Task: estimate the PET-MAD-S 1.6 (machine-learned potential) result for PtMg (space group P213, #198).
Answer: cell volume 128.1 Å³ and number of formula units Z 4